At the rev-vdW-DF2 level, PbO-type iron(II) telluride shows a unit cell volume (4 atoms) of 84.58 Å³.
At the PBEsol level, LiNbO3-type manganese metastannate (remark: not the ground state) shows a unit cell volume (hexagonal axes, 30 atoms) of 353.4 Å³.
According to PET-OMat-S (machine-learned potential), TaZn₈ [No. 139] has a unit cell volume (Z = 2) of 271.7 Å³.
According to PBEsol, ordered MnRuRhSi₀.₇₅Ge₀.₂₅ [No. 215] has a unit cell volume (16 atoms) of 205.2 Å³.
At the r2SCAN+rVV10 level, In₄GeAs₂S [No. 82] shows a unit cell volume of 444.8 Å³ and a number of formula units Z of 2.
At the r2SCAN+rVV10 level, CuAl2SiTe6 [I-4] shows a unit cell volume (Z = 8) of 2370 Å³.
At the r2SCAN level, TlPdF₃ [No. 227] shows a unit cell volume of 1412 Å³ and a number of atoms in the cell of 80.
According to bond-order (force field), ordered Cd₀.₅Zn₀.₅Te [No. 160] has a unit cell volume (hexagonal axes, 12 atoms) of 368.0 Å³.
According to r2SCAN, Cu₅AgP [No. 123] has a unit cell volume (Z = 1) of 92.54 Å³.
According to r2SCAN+rVV10, Ir2Cu2AgZn4Al [R-3m] has a unit cell volume (hexagonal axes, Z = 3) of 401.7 Å³.
According to r2SCANh, Al₂S₃ (aluminium sulfide) [No. 141] has a unit cell volume of 1482 Å³, a number of formula units Z of 16 and a volume per atom of 18.52 Å³.
According to r2SCAN+rVV10, Ba₄PtI₃ [No. 13] has a unit cell volume (Z = 2) of 683.2 Å³.
At the r2SCAN0 level, MnAl₇Nb₇WO₃₂ [No. 6] shows a unit cell volume of 562.6 Å³ and a number of formula units Z of 1.
According to r2SCAN+rVV10, RbAc₅Se₈ [No. 82] has a unit cell volume (Z = 2) of 836.4 Å³.
At the LDA level, GeSe [R-3m] shows a unit cell volume (hexagonal axes) of 262.7 Å³ and a number of formula units Z of 6.
According to PET-OMat-S+D3(BJ) (machine-learned potential), Mg₂ZnCl₆ [No. 12] has a unit cell volume of 392.3 Å³ and a number of atoms in the cell of 18.
According to MACE-MPA-0 (machine-learned potential), Si₃CGe₂ [No. 119] (remark: doubtful: it relaxed to a cell whose proportions differ from the given one's by over 8%) has a unit cell volume (Z = 2) of 205.5 Å³ and a volume per atom of 17.12 Å³.
At the r2SCAN level, TlPdRhF₆ [No. 149] shows a unit cell volume (Z = 1) of 158.8 Å³.
According to r2SCAN, Ag₃₂SbO₁₆N₁₅S₈ [No. 1] has a unit cell volume of 1125 Å³ and a number of formula units Z of 1.
According to r2SCAN, MgAuCu₂ [No. 119] has a unit cell volume (8 atoms) of 115.1 Å³.
According to rVV10, InAlTeS₂ [No. 8] has a unit cell volume (Z = 4) of 532.1 Å³ and a volume per atom of 26.60 Å³.
At the r2SCAN+rVV10 level, Ba₂Sn₃O₈ [No. 12] shows a unit cell volume of 417.0 Å³ and a number of formula units Z of 2.
According to PBEsol, Ni₂ZnSn₂Pb₂ [No. 8] has a unit cell volume of 284.7 Å³ and a number of formula units Z of 2.
At the rev-vdW-DF2 level, MoBSe3 [P-3m1] shows a unit cell volume of 187.6 Å³ and a number of formula units Z of 2.